Calculated properties

* ZrRh₂Cu [Fm-3m], neutral Cu-site vacancy, 32-atom host supercell, chemical potentials taken from the elemental phases: PBEsol E_f 1.59 eV
* SrAuAl4Ge2 [R-3m], neutral Sr vacancy, 32-atom cell, from the pure elements: r2SCAN E_f 3.48 eV
* Sr₃Ta₂TiO₉ [P-3m1], neutral Ti on the Sr site (site 2 of 2), 45-atom host supercell, chemical potentials taken from the elemental phases: r2SCAN E_f 4.00 eV
* FeNi₇ [I4/mmm], neutral Fe-site vacancy, 32-atom supercell, Fe-rich conditions: MACE-MPA-0 (machine-learned potential) E_f 1.98 eV
* Eu4AmO(BO3)3 [Cm], neutral O vacancy, site 2a at 0.18 0 0.09, O-rich: r2SCAN E_f 6.17 eV
* Ru₃RhPt₂ [P3m1], neutral Pt-site vacancy (next to 9 Pt and 3 Ru), 54-atom host supercell, chemical potentials taken from the elemental phases: OFR2 (remark: doubtful: it includes the strain energy of another functional's geometry) E_f 1.10 eV
* TiW₃ [P4/mmm], neutral Ti-site vacancy, Ti-rich growth conditions: r2SCAN E_f 4.03 eV
* BaHf₄S₈ [R-3m], neutral Hf-site vacancy (site 2 of 2), 26-atom host supercell, chemical potentials taken from the elemental phases: HSE06 (remark: doubtful: it includes the strain energy of another functional's geometry) E_f 5.90 eV
* CsRbK₂Cl₄ [P2/m], neutral Rb on the Cs site, 32-atom host supercell, chemical potentials taken from the elemental phases: LDA (remark: doubtful: it includes the strain energy of another functional's geometry) E_f 0.12 eV
* CuAuSn [I4/mmm], neutral Au vacancy, Au-rich: r2SCAN (remark: ends as Cu on Au's site beside a vacancy of Cu) E_f 0.53 eV
* Ti₃VWC₅ [R3m], neutral Ti-site vacancy (site 3 of 3), 40-atom host supercell, chemical potentials taken from the elemental phases: PBEsol E_f 7.98 eV
* SnGeSi [I-4m2], neutral Si-site vacancy (next to 4 Ge), 30-atom host supercell, chemical potentials taken from the elemental phases: r2SCAN E_f 2.67 eV
* InGaAl4As6 [Cm], neutral As vacancy (site 1 of 6), 36-atom cell, from the pure elements: HSE06 (remark: doubtful: it includes the strain energy of another functional's geometry) E_f 4.26 eV
* In₂Ga₃N₅ [I-4m2], neutral interstitial Ga, 50-atom host supercell, chemical potentials taken from the elemental phases: BEEF-vdW (remark: doubtful: it includes the strain energy of another functional's geometry) E_f 6.31 eV
* ullmannite-type IrSbS, neutral Sb-site vacancy, Sb-rich growth conditions: r2SCAN E_f 4.81 eV
* MnFeSi₂ [P2₁], neutral Si on the Fe site, 32-atom host supercell, chemical potentials taken from the elemental phases: r2SCAN (remark: doubtful) E_f 1.89 eV
* In₂NAs [P1], neutral N-site vacancy (site 2 of 3), 24-atom host supercell, chemical potentials taken from the elemental phases: r2SCAN+D3(BJ) E_f 1.52 eV
* Hf₄NiAl [P4/mcc], neutral Hf-site vacancy, 24-atom host supercell, chemical potentials taken from the elemental phases: PBEsol E_f 2.66 eV
* RbKI2O6 [Pm], neutral O vacancy (3-fold site), 30-atom cell, from the pure elements: r2SCAN (remark: doubtful: two programs disagree under PBEsol) E_f 1.62 eV
* Sn₅Ge₄Si [Cm], neutral Sn-site vacancy (site 2 of 5), 30-atom host supercell, chemical potentials taken from the elemental phases: LDA (remark: doubtful: it includes the strain energy of another functional's geometry) E_f 1.85 eV
* Ba₃W₂O₉ [R-3c], neutral W-site vacancy, W-rich growth conditions: r2SCAN E_f 12.69 eV
* Y₂Co₃AlGe₄ [P-4m2], neutral Ge on the Co site (5-fold site), 30-atom host supercell, chemical potentials taken from the elemental phases: MACE-MPA-0 (machine-learned potential) E_f 0.87 eV
* Ga8AsSb7 [Amm2], neutral Ga interstitial, 32-atom cell, from the pure elements: HSE06 (remark: doubtful: it includes the strain energy of another functional's geometry) E_f 2.23 eV
* InGa₂AlP₄ [P3m1], neutral Ga-site vacancy (site 1 of 2), 32-atom host supercell, chemical potentials taken from the elemental phases: PET-OMat-S (machine-learned potential) E_f 4.15 eV